At the SevenNet-0 (machine-learned potential) level, Mg<sub>2</sub>ZnHgSi<sub>4</sub>As<sub>8</sub> (Pm, No. 6) shows a unit cell volume of 389.8 Å³ and a number of formula units Z of 1.
According to PET-OMAD-S+D3(BJ) (machine-learned potential), Pb<sub>2</sub>ZrSnO<sub>6</sub> (Pmm2, No. 25) has a volume of the unit cell of 137.7 Å³, a number of formula units Z of 1 and a volume per atom of 13.77 Å³.
According to MACE-MPA-0+D3(BJ) (machine-learned potential), In2SeS (R3m) has a cell volume V (hexagonal axes, 12 atoms) of 344.7 Å³ and a volume per atom of 28.72 Å³.
According to AM05+SOC, Mg<sub>2</sub>ScAg (F-43m, No. 216) has a volume of the unit cell of 315.7 Å³ and a number of formula units Z of 4.
At the r2SCAN meta-GGA level, Sc<sub>2</sub>MgHfAs<sub>4</sub> (I4/mmm, No. 139) shows a cell volume V (16 atoms) of 328.0 Å³.
According to DFT (PBEsol), La<sub>3</sub>Li<sub>3</sub>Bi<sub>2</sub>Sb<sub>2</sub> (I-4, No. 82) has a volume of the unit cell of 995.9 Å³ and a number of formula units Z of 4.
According to r2SCAN meta-GGA, GdNbPt<sub>6</sub> (Fm-3m, No. 225) has a volume of the conventional unit cell of 526.7 Å³ and a number of formula units Z of 4.
At the r2SCAN+rVV10 level, beta-V2O5 (P21/m) shows a volume of the conventional unit cell (14 atoms) of 156.0 Å³ and a volume per atom of 11.14 Å³.